DFT (PBEsol) run on ZrVN2 [Imm2] finished: cell volume = 82.71 Å³, number of atoms in the cell = 8
r²SCAN+rVV10 run on TiTaO4I [Pmm2] finished: unit cell volume = 113.4 Å³, number of atoms in the cell = 7
r²SCANh run on Lu1 O12 W2 Y3 [P2/c, No. 13] finished: unit cell volume (Z = 2) = 440.3 Å³
OFR2 run on As1 Co1 V1 [F-43m, No. 216] finished: unit cell volume (12 atoms) = 164.4 Å³
HSE06+D3 run on 4H-gallium selenide finished: cell volume V = 378.1 Å³, number of formula units Z = 8
DFT (r2SCAN) run on Au1 Bi1 Pd2 [P4/mmm, No. 123] finished: unit cell volume (4 atoms) = 73.68 Å³, volume per atom = 18.42 Å³
DFT (r2SCAN) run on Cr2 Mo1 W1 Zr2 [C2/m, No. 12] finished: unit-cell volume (12 atoms) = 200.2 Å³
DFT-LDA run on Pb1 Si2 Sn1 [P3m1, No. 156] finished: unit cell volume (4 atoms) = 109.2 Å³
DFT (r2SCAN) run on Ag1 Co2 Ta2 [P4/mbm, No. 127] finished: unit cell volume (10 atoms) = 145.7 Å³, volume per atom = 14.57 Å³
rigid-ion Morse (force field) run on ilmenite-type MgSnO3 [R-3] finished: volume of the unit cell (hexagonal axes, Z = 6) = 343.6 Å³
DFT (r2SCAN) run on Al2 Ga3 P5 [Imm2, No. 44] finished: volume of the unit cell (20 atoms) = 407.6 Å³
DFT (r2SCAN) run on Hf1 N5 Nb1 Zr3 [Imm2, No. 44] finished: volume of the unit cell = 233.6 Å³, number of atoms in the cell = 20, volume per atom = 11.68 Å³
DFT (PBE) run on C1 Ge1 Sn1 Ta1 [Pmm2, No. 25] finished: cell volume V = 79.97 Å³, number of formula units Z = 1
hybrid DFT (HSE06) run on Ag2 Cu2 P4 Sr3 [P-3m1, No. 164] finished: cell volume V = 238.5 Å³, number of atoms in the cell = 11
DFT (r2SCAN) run on Al1 Li1 Si2 Y4 [C2/m, No. 12] finished: unit cell volume (32 atoms) = 765.8 Å³, volume per atom = 23.93 Å³
r²SCAN+rVV10 run on Te4 Ti1 Zn2 [Pnnm, No. 58] finished: conventional cell volume (Z = 10) = 1940 Å³, volume per atom = 27.72 Å³
DFT (r2SCAN) run on Li4NH [I41/a] finished: unit cell volume = 230.2 Å³, number of formula units Z = 4, volume per atom = 9.590 Å³
DFT (r2SCAN) run on In1 Rh1 Ti1 [P-62m, No. 189] finished: cell volume V = 151.8 Å³, number of formula units Z = 3, volume per atom = 16.87 Å³
PET-OMAD-S (machine-learned potential) run on Hg1 Mg1 Se1 Te1 [Pmm2, No. 25] finished: unit cell volume = 122.3 Å³, number of formula units Z = 1
PET-MAD-S 1.6 (machine-learned potential) run on InAl2N3 [Immm] finished: volume of the unit cell (Z = 2) = 117.0 Å³, volume per atom = 9.753 Å³
DFT (PBEsol) run on B2 GdCd finished: volume of the unit cell (2 atoms) = 51.15 Å³, volume per atom = 25.57 Å³
SevenNet-0 (machine-learned potential) run on TlNbO₃ (thallium niobate) [P4mm, No. 99] finished: cell volume V = 87.09 Å³, number of formula units Z = 1
DFT (r2SCAN) run on K2 Pd1 S1 [Cmcm, No. 63] finished: unit cell volume = 395.8 Å³, number of formula units Z = 4
hybrid DFT (HSE06) run on Ag1 As2 Sc3 Se2 [P-4m2, No. 115] finished: unit cell volume (Z = 1) = 224.8 Å³, volume per atom = 28.10 Å³
PET-OMat-S+D3(BJ) (machine-learned potential) run on Ca2 Mg4 S1 Se5 [P-1, No. 2] finished: unit cell volume = 255.7 Å³, number of formula units Z = 1
hybrid DFT (HSE06) run on Rb2CaSnTe4 [I-42m] finished: cell volume = 628.4 Å³, number of atoms in the cell = 16
PET-OMat-S (machine-learned potential) run on Au1 Co1 In1 [Imma, No. 74] finished: cell volume (Z = 4) = 226.0 Å³, volume per atom = 18.83 Å³
r²SCAN+D4 run on Ge1 Sb4 Se4 [P-3m1, No. 164] finished: cell volume = 247.8 Å³, number of atoms in the cell = 9
PET-MAD-S 1.6 (machine-learned potential) run on Ag2 Hf1 [P6/mmm, No. 191] finished: volume of the unit cell (Z = 1) = 55.56 Å³, volume per atom = 18.52 Å³
DFT (r2SCAN) run on Fe1 Pt3 [I4/mmm, No. 139] finished: cell volume = 117.7 Å³, number of formula units Z = 2
DFT (r2SCAN) run on K1 S1 Sc1 Se1 [R3m, No. 160] finished: volume of the unit cell (hexagonal axes) = 294.1 Å³, number of atoms in the cell = 12
PET-OMat-S (machine-learned potential) run on Si4 Ta1 Ti1 V2 [Pmm2, No. 25] finished: conventional cell volume = 115.3 Å³, number of atoms in the cell = 8